Simulation summary

According to r²SCAN, Ga₃AlN₄ in #6 has a mean sound velocity (Debye average) of 5.16 km/s, a maximum speed of sound in any direction of 8.61 km/s, a minimum sound velocity over all directions of 4.33 km/s, a Zac (polycrystalline) of 44.2 MRayl and a minimum lattice thermal conductivity at room temperature (Cahill model) of 1.44 W m-1 K-1.

At the r2SCAN+rVV10 level, Cs2ZnSnTe4 in C2/c shows a mean sound velocity (Debye average) of 1.30 km/s, a maximum speed of sound in any direction of 2.78 km/s, a minimum sound velocity over all directions of 0.90 km/s, a Zac (polycrystalline) of 11.7 MRayl and a minimum lattice thermal conductivity at room temperature (Cahill model) of 0.22 W m-1 K-1.